Computed values

Q: What does r2SCAN+rVV10 give for SnTiZrTe6 in #156?
A: The cell volume V is 274.5 Å³, the number of formula units Z is 1 and the volume per atom is 30.50 Å³.

Q: What does r2SCAN give for YAuSi in P-62m?
A: The unit cell volume is 176.4 Å³ and the number of formula units Z is 3.

Task: estimate the HSE06 result for GaPtFeMn in #216 (remark: doubtful).
Answer: volume of the conventional unit cell 230.3 Å³ and number of formula units Z 4

Q: What does vdW-DF-cx give for GeReTeS2 in #14?
A: The unit cell volume (40 atoms) is 868.0 Å³.

Q: What does PET-OMAD-S (machine-learned potential) give for Zn2GaZr in #139?
A: The conventional cell volume (Z = 2) is 132.1 Å³ and the volume per atom is 16.51 Å³.

Task: estimate the PBEsol result for NiPdSi4 in #166.
Answer: unit cell volume (hexagonal axes, Z = 3) 260.5 Å³

Q: What does TPSS give for Al2AsN in #8?
A: The cell volume V (Z = 6) is 374.6 Å³.

Task: estimate the MACE-MPA-0 (machine-learned potential) result for ZrOTe in #216.
Answer: volume of the unit cell (12 atoms) 269.9 Å³ and volume per atom 22.49 Å³

Q: What does PBEsol give for Pt3TiSc2 in #164?
A: The volume of the unit cell (6 atoms) is 100.5 Å³.

Task: estimate the HSE06 result for HgMg2S3 in #43.
Answer: unit cell volume (Z = 16) 2273 Å³

Task: estimate the r2SCAN result for Hf2MgO5 in #63.
Answer: volume of the unit cell 418.8 Å³ and number of atoms in the cell 32

Q: What does PBEsol give for rock-salt BaSe in #225?
A: The cell volume V (8 atoms) is 282.1 Å³ and the volume per atom is 35.26 Å³.

Q: What does MEAM (force field) give for CuCo4 in #71?
A: The unit-cell volume is 112.9 Å³ and the number of atoms in the cell is 10.

Q: What does rev-vdW-DF2 give for Ge2Sb2Te5 in #156?
A: The unit-cell volume (9 atoms) is 273.5 Å³.

Q: What does vdW-DF give for cubic PbHfO3 in Pm-3m?
A: The cell volume V is 73.99 Å³ and the number of atoms in the cell is 5.

Task: estimate the PET-OMAD-S (machine-learned potential) result for AlCoTi4N2 in #187.
Answer: unit cell volume 96.26 Å³, number of formula units Z 1 and volume per atom 12.03 Å³

Task: estimate the HISS result for Ge5Si2C in #156.
Answer: volume of the unit cell 151.5 Å³, number of atoms in the cell 8 and volume per atom 18.93 Å³

Task: estimate the vdW-DF3-opt2 result for PtMoTi4 in #123.
Answer: unit cell volume 94.61 Å³ and number of formula units Z 1

Task: estimate the MS1 result for LiMgVO4 in Cmcm.
Answer: conventional cell volume (28 atoms) 302.4 Å³

Task: estimate the r2SCAN result for Al8Zn3Ca3 in #71.
Answer: volume of the conventional unit cell (28 atoms) 548.0 Å³ and volume per atom 19.57 Å³

Task: estimate the HSE06 result for SnSe in #221.
Answer: cell volume (Z = 1) 47.98 Å³

Task: estimate the HSE06 result for NiCuTi4 in #123.
Answer: unit cell volume 89.21 Å³, number of atoms in the cell 6 and volume per atom 14.87 Å³

Q: What does r2SCAN give for Ca8N4Se in #216?
A: The unit-cell volume (52 atoms) is 1197 Å³.

Q: What does MACE-MPA-0 (machine-learned potential) give for AgSbOS in #156 (remark: doubtful: it relaxed to a cell whose proportions differ from the given one's by over 8%)?
A: The unit-cell volume (4 atoms) is 89.49 Å³ and the volume per atom is 22.37 Å³.

Task: estimate the WC result for Mo4ZrHf in #216.
Answer: unit-cell volume 425.9 Å³ and number of formula units Z 4

Task: estimate the r2SCAN result for MgSnSe2 in P-3m1.
Answer: unit cell volume 97.39 Å³ and number of formula units Z 1

Task: estimate the r2SCAN result for Pd2CuSb in Immm.
Answer: cell volume 125.8 Å³, number of formula units Z 2 and volume per atom 15.73 Å³

Task: estimate the r2SCAN result for NiPuC2 in #38.
Answer: unit cell volume (Z = 2) 101.3 Å³

Q: What does OFR2 give for InHfMg2 in #12?
A: The unit cell volume (Z = 2) is 164.0 Å³ and the volume per atom is 20.50 Å³.

Q: What does PET-OMat-S (machine-learned potential) give for TaGaCd2P4 in #25?
A: The volume of the unit cell is 192.4 Å³ and the number of atoms in the cell is 8.

Task: estimate the r2SCAN result for ordered NbAs0.5P0.5 in #160.
Answer: volume of the conventional unit cell (hexagonal axes) 204.9 Å³, number of atoms in the cell 12 and volume per atom 17.07 Å³

Task: estimate the WC result for ScLaO3 in #156.
Answer: unit cell volume 67.87 Å³ and number of formula units Z 1